Simulation summary

- LaBe13 (Fm-3c, no. 226): r²SCAN formation energy from the elements -0.14 eV/atom